- AgCu2AsTe4 (Pmn21): DFT (r2SCAN) (remark: without LO-TO splitting) highest zone-center phonon frequency 199 cm⁻¹
- Cd5HgS3TeSe2 (Cm), -2.4% biaxial strain in the (001) plane, other dimensions held: DFT (r2SCAN) calculated band gap 0.66 eV
- Sr2MnTiO5 (Ima2): r2SCAN+U shifted to the HSE06 gap refractive index at 589 nm (along a) 2.33, refractive index at 589 nm (along b) 2.16, refractive index at 589 nm (along c) 2.13
- SrBiCuS3 (Cmcm): DFT (r2SCAN) (remark: has imaginary modes) most imaginary phonon frequency -30 cm-1, highest phonon frequency 278 cm-1, highest longitudinal phonon frequency at gamma 278 cm-1
- LaPd5P2 (Immm): DFT (r2SCAN) net magnetic moment 0.00 μB per atom
- brannerite-type ZnV2O6, conduction-band electrons: HSE06 + spin-orbit coupling Seebeck coefficient at 300 K (doping 1e+18 per cm³) -763 μV/K, Seebeck coefficient at 300 K (doping 1e+19 per cm³) -565 μV/K, Seebeck coefficient at 300 K (doping 1e+20 per cm³) -368 μV/K, Seebeck coefficient at 300 K (doping 1e+21 per cm³) -180 μV/K
- La4Zn2GaAl (R-3m): DFT (r2SCAN) electrons per atom (filled shells, Ga 4s) 1.2, band centre from the Fermi level (filled shells, Ga 4s) -5.78 eV, electrons per atom (filled shells, Ga 4p) 2.2, band centre from the Fermi level (filled shells, Ga 4p) -1.20 eV, electrons per atom (filled shells, Al 3p) 2.2, band centre from the Fermi level (filled shells, Al 3p) -1.24 eV
- RbBa2US5 (Immm): r2SCAN+rVV10 shifted to the HSE06 gap calculated onset above band gap 0.29 eV, onset of direct absorption at 10 per μm 2.96 eV, direct absorption at 589 nm 0.00 per μm, efficiency of an ideal solar cell 0.5 μm thick by direct absorption 11.3 %
- Pm4SmN5 (I4): DFT (r2SCAN) nearest neighbours (Sm–N) 2.49 Å, nearest neighbours (Pm–N) 2.50 Å
- Rh (001)/LaAlO3 (10−14) interface: r2SCAN+rVV10 with HSE06 band edges electron barrier 2.05 eV
- 2H-CuAlO2 (P63/mmc), F on O's site, in the growth that favours it most: r2SCAN with HSE06 band edges formation energy with Fermi level at valence band top (charge +1) 0.63 eV, formation energy with Fermi level at valence band top (charge -1) 6.70 eV
- ordered Sn0.1Si0.9 (Imm2): the study of doping limits (r2SCAN, against HSE06's band edges) p-type doping limit above the valence-band top -0.95 eV, n-type doping limit below the conduction-band bottom -0.86 eV
- Pb2IF3 (Cmcm): r2SCAN shifted to the HSE06 gap + spin-orbit coupling refractive index at long wavelengths 2.06, electronic permittivity 4.26, refractive index at 589 nm 2.17, birefringence at long wavelengths 0.094, birefringence at 589 nm 0.135, Abbe number 12
- LiInW2O8 (C2/c): DFT (r2SCAN) energy above hull 0.0 meV/atom, cohesive energy 5.84 eV/atom, density 7.41 g/cm³, formation energy with spin-orbit coupling -2.277 eV/atom [measured: density 7.31 g/cm³ (single crystal)]
- VIn3O4Cl4 (Fmm2): BEEF-vdW (remark: doubtful) mean electron effective mass 7.84 electron masses
- Ca4SnGeSe6 (C2/m): DFT (r2SCAN) calculated smallest direct gap 1.612 eV